First-principles data

Formula & Symmetry & Method & Unscreened free-carrier plasma energy ħω_p [eV] & Lowest principal unscreened plasma frequency [eV] & Energy of the lowest-lying plasmon [eV] & Opaque-surface solar absorptance α_sol [%] & Visible transmittance T_vis at a film thickness of 10 nm [%] & Spectral width of the indefinite-permittivity range [eV] \\
\hline
Lu5NiPb3 & P63/mcm, #193 & r2SCAN meta-GGA & 2.62 & 2.12 & 13.49 & 46 & 26 & 0.00 \\